In2GaAlS6 in P-6m2 by SevenNet-0 (machine-learned potential) => cell volume 215.7 Å³, number of atoms in the cell 10
V2PdPtGe2 in Pmc21 by DFT-PBEsol (remark: not the ground state) => unit cell volume (12 atoms) 173.8 Å³
ordered BaMg0.75Cd0.25 in P4/mmm by DFT-HSE06 => cell volume (8 atoms) 330.7 Å³, volume per atom 41.34 Å³
BaPb in P21/m by DFT-PBEsol => unit cell volume (4 atoms) 160.2 Å³
La3O8 in P-31m by MACE-MPA-0 (machine-learned potential) => unit-cell volume (11 atoms) 195.5 Å³, volume per atom 17.77 Å³
ordered In0.6Ga0.4As in R3m by N12 => cell volume (hexagonal axes) 776.1 Å³, number of atoms in the cell 30
Ir8ZnGa5As in P4mm by DFT-r2SCAN => cell volume 213.2 Å³, number of atoms in the cell 15, volume per atom 14.21 Å³
TiO2 in Fd-3m by DFT-PBE => cell volume (24 atoms) 593.5 Å³, volume per atom 24.73 Å³
Mg2HgZn3S6 in P3m1 by DFT-HSE06 => conventional cell volume 261.8 Å³, number of atoms in the cell 12
ZrS (zirconium monosulfide) in P4/nmm by DFT-PBE => unit cell volume 71.47 Å³, number of atoms in the cell 4
2H-YCuO2 by DFT-r2SCAN => unit cell volume (8 atoms) 122.5 Å³
Zr3CuAl3Sn2 in P-62m by DFT-PBEsol => conventional cell volume 167.8 Å³, number of atoms in the cell 9
CrRh6Pd in P4/mmm by DFT-r2SCAN (remark: doubtful) => unit-cell volume (Z = 1) 110.7 Å³
Ga3AlAs4 in Fmm2 by GFN1-xTB (tight binding) => volume of the conventional unit cell (32 atoms) 748.6 Å³
SnCl3Br in Pmn21 by rVV10 => cell volume V (10 atoms) 316.0 Å³
Na4Y2ScInSe8 in C2/m by DFT-PBEsol => unit cell volume 771.7 Å³, number of atoms in the cell 32, volume per atom 24.11 Å³
Nb3C2 in R-3m by rev-vdW-DF2 => unit-cell volume (hexagonal axes) 193.4 Å³, number of formula units Z 3
LiAlSi in F-43m by DFT-PBEsol => volume of the conventional unit cell 206.8 Å³, number of atoms in the cell 12, volume per atom 17.23 Å³
Ti3Co2Cu in P4/mmm by DFT-r2SCAN => cell volume (Z = 1) 79.77 Å³
Au2SO4 (gold(I) sulfate) in Ccce by r2SCAN+D4 => unit cell volume (28 atoms) 476.3 Å³
In2B2N3P in Pmm2 by rev-vdW-DF2 => cell volume (8 atoms) 116.0 Å³, volume per atom 14.50 Å³
ordered Sr0.5Ca0.5Te2 in P4/nbm by DFT-HSE06 => unit cell volume 397.1 Å³, number of atoms in the cell 12
Lu2VCrO6 in P4/mmm by DFT-PBE => conventional cell volume 109.7 Å³, number of atoms in the cell 10
Mg3Cd3S4Se2 in Cm by SevenNet-l3i5+D3(BJ) (machine-learned potential) => unit cell volume (24 atoms) 471.1 Å³